Simulation summary

[Boltzmann equation in PET-OMat, on a structure that the potential relaxed and DFT didn't, with Rh's mass set to 192.2] NdRhTe (space group F-43m), temperature: 300, mass of: Rh, mass: 192.2: MLIP-BTE ⟨κ_l⟩ at 300 K with one element assigned a different mass = 1.70 W/(m K), largest principal value of the MLIP-BTE lattice thermal conductivity tensor at 300 K after mass substitution on one element = 1.70 W/(m K), smallest eigenvalue of κ_lat (MLIP, phonon BTE, T = 300 K, one element's mass altered) = 1.70 W/(m K), ratio of maximum to minimum directional lattice thermal conductivity at 300 K from the Boltzmann transport equation with a machine learning potential and a modified atomic mass for one element = 1.00, directionally averaged lattice thermal conductivity of the isotopically pure crystal at 300 K from the Boltzmann transport equation using a machine-learned interatomic potential, with a modified mass for one element = 1.73 W/(m K), average fractional linewidth Γ/ω at T = 300 K from the ML-potential phonon BTE with a fictitious mass for one atomic species = 2.97 %